{"compound": "tetragonal ordered In0.2Ga0.8As", "space_group": "I-4m2, no. 119", "method": "r²SCAN+D4", "remark": "doubtful", "static dielectric constant κ": 14.0}
{"compound": "Hf3ZrO8", "space_group": "I-42m", "method": "DFT-PBEsol", "remark": "doubtful: two programs disagree under PBEsol", "static dielectric constant κ": 70.3}
{"compound": "SrHOI", "space_group": "P63mc", "system": "at 6 GPa", "method": "DFT (LDA)", "static dielectric constant κ": 7.1}
{"compound": "monoclinic K2GaScO4", "space_group": "P2/m, no. 10", "method": "DFT-r2SCAN", "static dielectric constant κ": 14.7}
{"compound": "tetragonal DyAgTe2", "space_group": "P-421m, no. 113", "method": "r²SCAN and r²SCAN+rVV10", "static dielectric constant κ": 17.7}
{"compound": "orthorhombic ZrSnO4", "space_group": "Cmmm, no. 65", "method": "DFT-r2SCAN", "static dielectric constant κ": 18.4}
{"compound": "trirutile-type magnesium tantalate", "lab value": "static permittivity = 30.3 (ceramic, at microwave frequency)", "method": "revPBE+D3", "static dielectric constant κ": 33.3}
{"compound": "orthorhombic Al3BP3As", "space_group": "Pmm2, no. 25", "method": "r²SCAN+D3(BJ)-ATM", "remark": "doubtful", "static dielectric constant κ": 10.2}